We ran r²SCAN on a (10-10)-oriented Ti<sub>6</sub>AlSi surface in P-6m2 (top layer TiSi, then 2 Ti) and found that its work function Φ is 4.0 eV.
When a (210)-oriented HfTaN surface in P4/nmm is calculated with r²SCAN, the work function Φ is 3.5 eV.
We ran HSE06 on a (110)-oriented MnRh<sub>5</sub>In<sub>4</sub> surface in P4/mmm (8.9-Å-thick slab) and found that its work function Φ is 4.5 eV.
When a (001)-oriented Nb<sub>4</sub>NiP surface in P4/mcc (top layer half a layer of NiP, then 4 Nb) is calculated with r²SCAN, the work function Φ is 4.3 eV.
We ran r²SCAN on a (110)-oriented MgZrPdZn surface in F-43m (4.6-Å-thick slab) and found that its work function Φ is 3.9 eV.
When the (0001) surface of HfRu3Ga2 in P-3m1 (ending in Ga over Ru) is calculated with r²SCAN, the work function Φ is 4.9 eV.
We ran r²SCAN on a (10-11)-oriented NbAu<sub>2</sub> surface in P6/mmm and found that its work function Φ is 4.7 eV.
When a (10-1)-oriented NiV<sub>9</sub>O<sub>15</sub> surface in P-1 is calculated with r²SCAN, the work function Φ is 3.5 eV.
When a (211)-oriented MgGe surface in P4/mmm is calculated with r²SCAN, the work function Φ is 3.7 eV.
We ran r²SCAN on a (130)-oriented MgRhGe<sub>2</sub> surface in Cmcm and found that its work function Φ is 4.2 eV.
When the (110) surface of TiPt2Al in P4/mmm (6.0 Å film) is calculated with HISS+SOC, the work function Φ is 4.6 eV.
We ran r²SCAN on a (301)-oriented Zr<sub>4</sub>TaAl<sub>3</sub> surface in I4/mcm and found that its work function Φ is 3.8 eV.
We ran r²SCAN on a (10-10)-oriented CoCuSn<sub>2</sub> surface in P-3m1 (6.9-Å-thick slab) and found that its work function Φ is 4.4 eV.
We ran r²SCAN on a (121)-oriented WTc<sub>4</sub> surface in I4/m and found that its work function Φ is 4.9 eV.
We ran r²SCAN on a (10-11)-oriented Mn<sub>3</sub>V(PO<sub>4</sub>)<sub>6</sub> surface in R3 (top layer O (out of PO), then Mn, P (out of PO) and O) (remark: The work function lies outside the usual range, so it may be wrong) and found that its work function Φ is 7.8 eV.
When a (10-11)-oriented SrPtSbO<sub>6</sub> surface in P312 (top layer O, then O and Sb) is calculated with r²SCAN, the work function Φ is 6.3 eV.